DFT results

Within BSE on r2SCAN, Li2HCl3 [R-3m, #166] is found to have a linear dichroism of the Li K edge of 7.75 Mb and a depth of the Li K edge's first peak under the conduction band by the Bethe-Salpeter equation of 1.2 eV. LiBH4 [P213, #198] was studied in BSE on r2SCAN, where its linear dichroism of the Li K edge equals 0.000 Mb and its depth of the Li K edge's first peak under the conduction band by the Bethe-Salpeter equation equals 1.9 eV. Within BSE on r2SCAN, layered alpha-AlLiO2 is found to have a linear dichroism of the Li K edge of 13.700 Mb and a depth of the Li K edge's first peak under the conduction band by the Bethe-Salpeter equation of 0.6 eV.